Calculated properties

* half-Heusler VRuSb [F-43m, No. 216], germanium at the antimony position, at the chemical potential limit most favorable to the defect: r²SCAN with HSE06 band edges defect formation energy at the valence band maximum (q = 0) 1.28 eV, defect formation energy at the valence band maximum (q = -1) 1.28 eV
* TiGeO4 [P2_1/c, No. 14], antisite titanium on the germanium sublattice, at the chemical potential limit most favorable to the defect: r²SCAN with HSE06 band edges (remark: further charges may be stable) defect formation energy at the valence band maximum (q = +2) -0.14 eV, defect formation energy at the valence band maximum (q = 0) -0.04 eV, defect formation energy at the valence band maximum (q = -1) 3.44 eV
* strontium orthostannate [Cmce, No. 64], aluminum at the tin position, at the chemical potential limit most favorable to the defect: r²SCAN with HSE06 band edges (remark: further charges may be stable) defect formation energy at the valence band maximum (q = -1) 2.39 eV
* TeSe5 [C2, No. 5], tellurium vacancy, at the chemical potential limit most favorable to the defect: r²SCAN+rVV10 with HSE06 band edges (remark: further charges may be stable; From another starting structure this defect rearranged the whole cell, so a lower form exists, its energies are upper limits, and its levels may be wrong) defect formation energy at the valence band maximum (q = +2) 1.15 eV, defect formation energy at the valence band maximum (q = +1) 1.15 eV, defect formation energy at the valence band maximum (q = 0) 1.46 eV, defect formation energy at the valence band maximum (q = -1) 1.66 eV, defect formation energy at the valence band maximum (q = -2) 2.33 eV